DFT results

tetragonal intermetallic PdPt$_2$Zn$_3$ (P4/mmm) by r²SCAN → absorption of a small sphere in water (400 to 700 nm) 22 μm²/μm³, absorption of a small sphere in water (700 to 1350 nm) 5.7 μm²/μm³
hexagonal intermetallic Zr$_5$AgSn$_3$ (P6$_3$/mcm), aluminum on the silver site, 1 in every 4 substituted by r²SCAN → lattice constant a 8.726 Å, lattice constant c 5.924 Å, mean distance from the doped site to its 8 nearest neighbours 2.841 Å, change in volume per atom -0.227 %
orthorhombic yttrium hafnium copper silicide (YHf$_2$Cu$_4$Si$_4$) (Immm) by r²SCAN → permittivity at 633 nm (ε1) 8.0, permittivity at 633 nm (ε2) 25
hexagonal La$_4$VOSe$_6$ (P6$_3$mc), calculated at 300 K by r²SCAN → cubic forces at classical thermal displacements percent of harmonic 17, four phonon percent of heat carrying phonons scattering 21, tunnelling percent of conductivity 26
triclinic iron plutonium fluoride (FePuF$_6$) (P$\bar{1}$) by r²SCAN+U → spin polarisation at Fermi level -100 %
Cd2TeS (R3m) by HSE06+D3 → theoretical band gap 0.92 eV
CaMgPt (Pnma) by r²SCAN → field gradient Vzz (Ca) 1.47 ×10²¹ V/m², field gradient's asymmetry (Ca) 0.19, quadrupole coupling size (Ca) 1.45 MHz, highest NQR line (Ca) 0.309 MHz, field gradient Vzz (Mg) -0.37 ×10²¹ V/m², field gradient's asymmetry (Mg) 0.14
orthorhombic RbNpSbO$_6$ (Imma) by r²SCAN → sizes of spin moments (with spin-orbit coupling, Np) 0.94 μB
intermetallic Sr$_2$LaAg$_6$, (10$\bar{1}$0)-oriented film, thickness ≈ 14 Å, indexed as {11-20} in the underlying hexagonal cell, Cd substituted for the outermost Ag by PBEsol → work function 3.58 eV
trigonal copper chromium iridium oxide (CuCrIrO$_6$) (P$\bar{3}$1c) by r²SCAN → theoretical band gap 0.00 eV
La2Au3Zn4In (P-4m2) by r²SCAN → states at the Fermi level 0.64 per eV per atom
orthorhombic intermetallic MgPdPt (Pnma) by r²SCAN → quadrupole coupling size (Pd) 56.4 MHz, highest NQR line (Pd) 15.7 MHz
orthorhombic Be$_4$Al$_4$C$_2$Se$_3$S$_3$ (Pmm2) by r²SCAN → net magnetic moment 0.00 μB per atom
cubic La$_2$Hf$_2$O$_7$(110) covered by fluorite-type NiSi$_2$(110) by r²SCAN+rVV10 → shortest distance across 1.69 Å, interface dipole 1.88 eV
Y2NiZn3 (Pmm2) by r²SCAN → width of hyperbolic range 0.00 eV, mean interband ε2 from 800 to 2500 nm 43
body-centered tetragonal In(101) contact to fluorite CaF$_2$(111) by r²SCAN+rVV10 with HSE06 band edges (remark: this method failed a lab check: a barrier's change between two metals on one substrate) → electron barrier 3.41 eV, hole barrier 6.08 eV
monoclinic Ga$_2$SSe$_2$ (Cm) by r²SCAN → formation energy -0.73 eV per atom
monoclinic CsC$_2$N$_5$ (C2/c), germanium on the carbon site (2-fold site), 1 in every 8 substituted by HSE06 → substitution energy 3.68 eV
beta-potassium ditelluride (P6$_3$/mmc) by r²SCAN with spin–orbit coupling (remark: The undoped crystal's own electrons and holes change the coefficient by 10 μV/K or more up to 10¹⁹ per cm³ at 900 K, and the second set's often at heavier doping and lower temperature too. Those values hang on the gap, and on giving electrons and holes the same relaxation time. r2SCAN usually makes a gap too narrow. HSE06 gives these bands a gap of 1.19 eV) → undoped Seebeck coefficient (a, 600 K) -119 μV/K, undoped Seebeck coefficient (a, 900 K) -126 μV/K
ZnTe (F-43m), P on Te's site next to a vacancy of Te by HSE06 (remark: P_Te–v_Te can rearrange into a lower defect; v_Te can rearrange into a lower defect) → binding energy (positive if they attract) (P_Te(-1) + v_Te(+2) → P_Te–v_Te(+1)) 0.69 eV
monoclinic rubidium lead neptunium chloride (RbPb$_2$NpCl$_8$) (P2/m) by r²SCAN+U → sizes of spin moments (with spin-orbit coupling, Np) 3.57 μB, net spin moment (with spin-orbit coupling) 3.88 μB per formula unit
Zn7SSe6 (Imm2), neutral Zn vacancy (site 4 of 4), 28-atom cell by EV93 (remark: doubtful) → net spin moment of the cell 0.274 μB, largest spin moment on one atom 0.079 μB
NiPdCu2 (P4/mmm) by r²SCAN → interband ε2 (3 eV) 9.7, interband ε2 (5 eV) 5.7
monoclinic intermetallic Sr$_4$Pd$_2$Ag$_5$ (P2/m) by r²SCAN → absorption of a small sphere in water (400 to 700 nm) 30 μm²/μm³, absorption of a small sphere in water (700 to 1350 nm) 9.6 μm²/μm³
tetragonal ZnSiAs$_2$(101) on top of tetragonal ZnGeAs$_2$(101), fit 2 by r²SCAN+rVV10 with HSE06 band edges (remark: not checked against measurements) → valence offset (film less substrate) -0.26 eV, conduction offset (film less substrate) 0.41 eV
Mg3Se2S (Pm) by HSE06 → theoretical band gap 3.83 eV
orthorhombic ZrO$_2$ (zirconia) (Pca2$_1$), beryllium on the zirconium site by r²SCAN with HSE06 band edges (remark: further charges may be stable) → zero phonon line (electron capture at charge 0) 3.56 eV
tetragonal intermetallic MgAg$_6$Al (P4/mmm) by r²SCAN → theoretical band gap 0.00 eV
orthorhombic cesium iron selenide (Cs$_2$FeSe$_2$) (Ibam) by r²SCAN with spin–orbit coupling → orbital moments (spins along c, Fe) 0.063 μB, orbital moments (spins along a, Fe) 0.061 μB
tetragonal cesium barium plutonium oxide (CsBaPuO$_4$) (I4mm) by r²SCAN → distance to the next valence band of its spin 0.24 eV
tetragonal calcium palladium platinum antimonide (Ca$_2$Pd$_3$PtSb$_4$) (P$\bar{4}$m2) by r²SCAN → unscreened plasma energy of free electrons 4.16 eV, least unscreened plasma energy over polarisations 3.42 eV, lowest plasmon 13.72 eV, plasmonic quality −ε1/ε2 at 633 nm 0.80, sunlight absorbed by an opaque piece 39 %, daylight through a 10 nm film 53 %
(10$\bar{1}$7)-oriented trigonal dititanium carbide surface (R$\bar{3}$m) by r²SCAN → work function 3.60 eV